{"formula": "Tl2InSbS4", "sg": "P-42m", "xc": "PET-OMAD-S (machine-learned potential)", "unit-cell volume [Å³]": 430.5, "number of atoms in the cell": 16, "volume per atom [Å³]": 26.90}
{"formula": "La2Nb3O8S2", "sg": "Pnnm", "xc": "r²SCAN", "unit-cell volume (Z = 4) [Å³]": 897.6, "volume per atom [Å³]": 14.96}